First-principles data

crystal  space group  method  R at λ = 450 nm [%]  R at λ = 550 nm [%]  R at λ = 633 nm [%]  R at λ = 650 nm [%]
Mg3RhAg2  P-3m1  r²SCAN  62  59  69  71
C1 Si2 V4  #55  r²SCAN  51  55  54  54
YCu2GaSi  I4mm  r²SCAN  44  48  48  48
Ge2 Ir1 Sc3 Zn3  #189  r²SCAN  50  42  51  51
Nb2 Sn1 Ta1  #40  r²SCAN  52  55  57  57
Ga1 Ir1 La1 N1  #129  r²SCAN  36  31  23  21
Al1 Ru3 Y2  #166  r²SCAN  56  59  60  61
In2Ir2O7  Fd-3m  r²SCAN  23  20  16  16
Pd1 Rh1 Sb1 Sn1 Sr1  #129  r²SCAN  36  54  58  59
Nb3W13  Amm2  r²SCAN  53  55  59  59
Mn1 Ru1 Y1  #74  r²SCAN  54  55  59  59
Cu1 Sc3 Te2 Zr3  #189  r²SCAN  46  44  52  52
Cu2 Zr3  #139  r²SCAN  53  58  58  58
Cu2 Sc2 Y1  #63  r²SCAN  39  47  49  51
EuRh2Ge2  I4/mmm  r²SCAN  43  46  49  50
Ga1 Ni3 Y2  #194  r²SCAN  55  61  59  59
In1 Mg1  #166  r²SCAN  83  78  64  71
Ag1 Te2  #194  r2SCAN+rVV10  23  47  55  54
Cu4 Ge2 Hf3  #189  r²SCAN  51  50  49  49
Ba1 Ga1 Pt1 Zn2  #44  r²SCAN  55  68  68  68
TiTa3Nb3  P21/m  r²SCAN  49  46  52  57
Ni1 Pd1 Sc2  #123  r²SCAN  32  39  45  47
Co1 Cr2 Mn1  #99  r²SCAN  55  53  56  56
Mg1 Pt1 Sn2  #11  r²SCAN  61  61  61  61
Au1 In6 Sn2  #189  r²SCAN  82  82  81  81
C1 In2 P1 Zr4  #164  r²SCAN  50  51  50  51
Ir3 Mn1 V2  #65  r²SCAN  64  63  62  62
Sn3 Sr2 Zn5  #72  r²SCAN  57  58  55  54
La2 Mo1 N3  #71  r²SCAN  32  39  47  47
Cu4 La1 Zn2  #139  r²SCAN  55  58  63  63
3R-calcium digermanide  -  r²SCAN  53  47  45  44
Hf3 Sc2 Zn2  #160  r²SCAN  55  57  55  55